DFT results

| Compound | Space group | Theory | Remark | Result |
|---|---|---|---|---|
| cubic antiperovskite Cu$_3$PdN | - | SevenNet-l3i5 (machine-learned potential) | - | volume of the unit cell (5 atoms) 58.33 Å³ |
| In$_5$As$_4$Sb | R$\bar{3}$m, #166 | PET-OMAD-S (machine-learned potential) | - | volume of the unit cell (hexagonal axes, 30 atoms) 706.9 Å³; volume per atom 23.56 Å³ |
| OsTa$_4$ | I4/m, #87 | r2SCAN+rVV10 | - | volume of the unit cell (Z = 2) 169.3 Å³; volume per atom 16.93 Å³ |
| SiGe | Cm, #8 | MACE-MPA-0 (machine-learned potential) | - | volume of the unit cell 260.9 Å³; number of atoms in the cell 12; volume per atom 21.74 Å³ |
| Zn$_2$CuF$_5$ | Cmcm, #63 | r2SCAN meta-GGA | - | volume of the unit cell 388.5 Å³; number of atoms in the cell 32; volume per atom 12.14 Å³ |
| Sr$_2$SiS$_4$ | P2$_1$/m, #11 | HSE06 hybrid DFT | - | volume of the unit cell (Z = 2) 346.1 Å³; volume per atom 24.72 Å³ |
| chalcopyrite-type ZnSiP$_2$ | - | r2SCAN meta-GGA | - | volume of the unit cell (16 atoms) 301.8 Å³ |
| VSc$_3$O | P4/mmm, #123 | r2SCAN meta-GGA | - | volume of the unit cell 87.85 Å³; number of formula units Z 1; volume per atom 17.57 Å³ |
| Sn$_2$Ir$_2$Ba | Fddd, #70 | r2SCAN meta-GGA | - | volume of the unit cell (40 atoms) 1016 Å³ |
| PdNi$_2$Hf$_2$ | P4/mbm, #127 | r2SCAN meta-GGA | - | volume of the unit cell (Z = 2) 155.0 Å³ |
| NbTa$_3$C$_4$ | Pm$\bar{3}$m, #221 | PET-OMAD-S (machine-learned potential) | - | volume of the unit cell 87.68 Å³; number of atoms in the cell 8; volume per atom 10.96 Å³ |
| SnGe | P$\bar{3}$m1, #164 | GFN1-xTB (tight binding) | - | volume of the unit cell 226.7 Å³; number of formula units Z 4; volume per atom 28.34 Å³ |
| Zn$_2$RbBO$_3$Cl$_2$ | R32, #155 | SevenNet-0 (machine-learned potential) | - | volume of the unit cell (hexagonal axes, 27 atoms) 607.8 Å³; volume per atom 22.51 Å³ |
| Cu$_4$Se$_3$S | P$\bar{4}$3m, #215 | r2SCAN meta-GGA | - | volume of the unit cell 155.0 Å³; number of formula units Z 1; volume per atom 19.37 Å³ |
| kesterite ZnCu$_2$GeSe$_4$ | - | PET-OMAD-S (machine-learned potential) | - | volume of the unit cell 342.0 Å³; number of atoms in the cell 16 |
| WLi$_2$O$_4$ | P2/c, #13 | r2SCAN meta-GGA | - | volume of the unit cell 147.3 Å³; number of atoms in the cell 14 |
| YLaIrZn | F-43m | PBEsol+SOC | - | volume of the unit cell (Z = 4) 350.3 Å³; volume per atom 21.89 Å³ |
| Th$_3$Cu$_2$S$_7$ | P2$_1$/c, #14 | r2SCAN meta-GGA | - | volume of the unit cell 1156 Å³; number of atoms in the cell 48 |
| Ag$_2$Se | Cmce, #64 | DFT (PBE) | doubtful: it relaxed to a cell whose proportions differ from the given one's by over 8% | volume of the unit cell (Z = 4) 256.1 Å³; volume per atom 21.34 Å³ |
| SnTiSi$_2$O$_8$ | Pmmm, #47 | revTPSS | - | volume of the unit cell (12 atoms) 118.2 Å³ |
| V$_3$LaSb$_4$ | Cm, #8 | r2SCAN meta-GGA | - | volume of the unit cell 711.0 Å³; number of formula units Z 4 |
| In$_{17}$Tl$_2$ | R$\bar{3}$m, #166 | r2SCAN meta-GGA | - | volume of the unit cell (hexagonal axes) 1599 Å³; number of formula units Z 3 |
| CuAgCl$_6$ | P$\bar{1}$, #2 | r2SCAN+rVV10 | - | volume of the unit cell (Z = 1) 206.6 Å³ |
| Ni$_2$OF$_3$ | Amm2, #38 | HSE06 hybrid DFT | - | volume of the unit cell 132.8 Å³; number of formula units Z 2 |
| ZnSc4As4S | R3m | PET-OMat-S (machine-learned potential) | - | volume of the unit cell (hexagonal axes, Z = 3) 813.8 Å³ |
| ZrHfGe$_2$O$_8$ | I$\bar{4}$m2, #119 | DFT (PBEsol) | - | volume of the unit cell 280.0 Å³; number of formula units Z 2 |
| Ge$_3$Sn$_3$Si$_2$ | Cm, #8 | DFT (PBE) | - | volume of the unit cell 442.5 Å³; number of formula units Z 2 |
| CuAu-ordered AlGaAs$_2$ | - | DFT-LDA | - | volume of the unit cell 90.20 Å³; number of formula units Z 1; volume per atom 22.55 Å³ |
| perovskite SnBaO$_3$ | - | r2SCAN meta-GGA | - | volume of the unit cell 70.50 Å³; number of atoms in the cell 5 |
| Cd2SSe | P3m1 | DFT-LDA | - | volume of the unit cell 102.2 Å³; number of atoms in the cell 4 |
| beta-cristobalite SiO$_2$ | I$\bar{4}$2d, #122 | HSE06 hybrid DFT | - | volume of the unit cell 184.4 Å³; number of formula units Z 4 |
| Bi2SnO4 | P21 | r2SCAN+rVV10 | - | volume of the unit cell 243.9 Å³; number of formula units Z 2; volume per atom 17.42 Å³ |